Computed values

r2SCANh gives AcBi12Sc11O36 (P1) a magnetic moment per formula unit of 0.00 μB.
r2SCAN+rVV10 predicts that As1 O1 Y1 Zn1 (P6$_3$mc, No. 186) has a magnetic moment per formula unit of 0.00 μB.
LDA gives 2H-VTe$_2$ (P6$_3$/mmc, No. 194) (remark: other calculations of this phase find no net moment) a magnetic moment per formula unit of 0.73 μB.
r2SCAN+rVV10 gives C2 Hf1 N5 Sc1 (P-1, No. 2) a magnetic moment per formula unit of 0.00 μB.
vdW-DF2 predicts that TbMnO3 (Pnma) (remark: in its own antiferromagnetic order; 4f moments left out) has a magnetic moment per formula unit of 0.00 μB.
PBE predicts that Ag1 Cu2 F4 (Cmmm, No. 65) (remark: another spin order may be lower) has a magnetic moment per formula unit of 1.00 μB.
PBEsol predicts that L10 NiPt (P4/mmm) has a magnetic moment per formula unit of 0.94 μB.
PBEsol gives Al5 Co2 Ir2 Pd1 (C2/m, No. 12) (remark: another spin order may be lower) a magnetic moment per formula unit of 1.23 μB.
r2SCANh predicts that Al1 F32 Ga6 In8 Mo1 (P2/m, No. 10) (remark: the magnetic order is undecided) has a magnetic moment per formula unit of 3.00 μB.
r2SCAN predicts that S38 Ta6 V13 W1 (P-3, No. 147) has a magnetic moment per formula unit of 15.54 μB.
r2SCAN predicts that Hf3 N6 W1 (P1, No. 1) has a magnetic moment per formula unit of 0.00 μB.
r2SCAN predicts that MnNp2N3 (Immm) has a magnetic moment per formula unit of 3.92 μB.
LDA gives Al1 Ni5 (Pmmn, No. 59) (remark: another spin order may be lower) a magnetic moment per formula unit of 0.84 μB.
r2SCAN gives Co1 Ir1 Ta1 (C2/m, No. 12) a magnetic moment per formula unit of 1.40 μB.
r2SCAN gives Co2AlO4 (Imma) a magnetic moment per formula unit of 0.00 μB.
revPBE predicts that Cd1 Co3 O4 (Pm-3m, No. 221) (remark: not the ground state) has a magnetic moment per formula unit of 9.00 μB.